Computed values

BaCa$_{2}$LaRu (P4/mmm) | r²SCAN | ρλ figure of merit along the worst transport axis 37.8 ×10⁻¹⁶ Ω m² | spin polarization of the current -25 %
NiRhCu$_{4}$ (P4/mmm) | r²SCAN | ρλ figure of merit along the worst transport axis 11.5 ×10⁻¹⁶ Ω m² | spin polarization of the current 22 %
europium digermanide (Cmmm) | r²SCAN | ρλ figure of merit along the worst transport axis 27.6 ×10⁻¹⁶ Ω m²
Y$_{4}$MgZn$_{2}$Al (R-3m) | r²SCAN | ρλ figure of merit along the worst transport axis 17.3 ×10⁻¹⁶ Ω m²
Nb$_{5}$Al$_{4}$ (P6$_{3}$/mcm) | r²SCAN | ρλ figure of merit along the worst transport axis 24.0 ×10⁻¹⁶ Ω m²
LaMg$_{6}$Zn$_{2}$ (P4/mmm) | r²SCAN | ρλ figure of merit along the worst transport axis 17.0 ×10⁻¹⁶ Ω m²
ZrPd$_{2}$Zn$_{2}$ (C2/m) | r²SCAN | ρλ figure of merit along the worst transport axis 19.6 ×10⁻¹⁶ Ω m²
Fe9Ir3B4 (Pm) | r²SCAN | ρλ figure of merit along the worst transport axis 21.8 ×10⁻¹⁶ Ω m² | spin polarization of the current 38 %
La$_{3}$Rh$_{2}$Ag$_{2}$Si$_{4}$ (Immm) | r²SCAN | ρλ figure of merit along the worst transport axis 27.0 ×10⁻¹⁶ Ω m²
La2Ag3Al5 (Ibam) | r²SCAN | ρλ figure of merit along the worst transport axis 21.5 ×10⁻¹⁶ Ω m²
ScPdIn$_{2}$ (I4/mmm) | r²SCAN | ρλ figure of merit along the worst transport axis 12.9 ×10⁻¹⁶ Ω m²
PtCu4Au (Pmmm) | r²SCAN | ρλ figure of merit along the worst transport axis 11.9 ×10⁻¹⁶ Ω m²
CaLa$_{2}$Au (P4mm) | r²SCAN | ρλ figure of merit along the worst transport axis 34.7 ×10⁻¹⁶ Ω m²
Pt$_{2}$SnBi$_{2}$ (P2$_{1}$/m) | r²SCAN+rVV10 | ρλ figure of merit along the worst transport axis 32.6 ×10⁻¹⁶ Ω m²
YScB$_{4}$ (P6/mmm) | r²SCAN | ρλ figure of merit along the worst transport axis 14.7 ×10⁻¹⁶ Ω m²
IrPt$_{4}$ (I4/m) | r²SCAN | ρλ figure of merit along the worst transport axis 6.37 ×10⁻¹⁶ Ω m²
V3W2Mo3 (Immm) | r²SCAN | ρλ figure of merit along the worst transport axis 12.8 ×10⁻¹⁶ Ω m²
FeIr$_{3}$Al$_{4}$ (P4/mmm) | r²SCAN | ρλ figure of merit along the worst transport axis 24.1 ×10⁻¹⁶ Ω m²
YPdIn5 (P4/mmm) | r²SCAN | ρλ figure of merit along the worst transport axis 23.6 ×10⁻¹⁶ Ω m²
Sr$_{2}$IrPd$_{3}$Ga$_{4}$ (P-4m2) | r²SCAN | ρλ figure of merit along the worst transport axis 28.9 ×10⁻¹⁶ Ω m²
Sn$_{2}$TaNbTe$_{4}$ (P-6m2) | r²SCAN+rVV10 | ρλ figure of merit along the worst transport axis 63.3 ×10⁻¹⁶ Ω m²
Bi2GaO5 (C2/c) | r²SCAN | ρλ figure of merit along the worst transport axis 560 ×10⁻¹⁶ Ω m²
CuAg3Au2 (P-1) | r²SCAN | ρλ figure of merit along the worst transport axis 11.8 ×10⁻¹⁶ Ω m²
La$_{2}$Ni$_{4}$In$_{5}$ (Fmmm) | r²SCAN | ρλ figure of merit along the worst transport axis 20.5 ×10⁻¹⁶ Ω m²